DFT results

NbS$_{2}$H, two-dimensional structure by r²SCAN+rVV10 => ionization energy 6.92 eV
C$_{5}$H$_{6}$S$_{4}$ [C2/c, #15] by r²SCAN+rVV10 => electron DOS effective mass 7.1 m₀, conduction band effective density of states N$_{c}$ at 300 K 4.7e+20 per cm³, spacing of the two lowest CBs 0.00 eV, valence-band hole effective mass 11 m₀, m$_{h}$* (DOS) 11 m₀, effective valence band density of states (300 K) 9.5e+20 per cm³
Ru$_{5}$ZnSi$_{4}$ [P4/mmm, #123] by r2SCAN => stiffness matrix element C$_{11}$ 473 GPa, stiffness matrix element C$_{12}$ 129 GPa, stiffness matrix element C$_{13}$ 146 GPa, stiffness matrix element C$_{33}$ 423 GPa, stiffness matrix element C$_{44}$ 54.8 GPa, stiffness matrix element C$_{66}$ 94.6 GPa
SrPtCu [Imma, #74] by r2SCAN => reflectivity (450 nm) 51 %, reflectivity (550 nm) 55 %, reflectivity (633 nm) 58 %, reflectivity (650 nm) 59 %
ZrTaAg [P4/nmm, #129] by PET-OMAD-S (machine-learned potential) => bulk modulus B$_{0}$ 128 GPa
Mg$_{4}$TeSe$_{3}$ [Pm$\bar{3}$m, #221], +1% biaxial strain in the (111) plane by PET-OMat-S (machine-learned potential) => min. optical phonon freq. at Γ (imag. as negative) 49.40 cm-1
Ca$_{3}$Ag$_{2}$Al$_{7}$ [R$\bar{3}$m, #166] by r2SCAN => Ca root mean square displacement (1D RMSD) at 0 K 0.052 Å, Ag root mean square displacement (1D RMSD) at 0 K 0.043 Å, Al root mean square displacement (1D RMSD) at 0 K 0.056 Å
Cu(OH)F [P2$_{1}$/c, #14] by HSE06 => electronic contribution to the dielectric constant 2.75, refraction index 1.66, n$_{max}$ − n$_{min}$ 0.101, normal-incidence reflectivity from ε$_{∞}$ 0.061, α$_{e}$ 3.39 Å³ per formula unit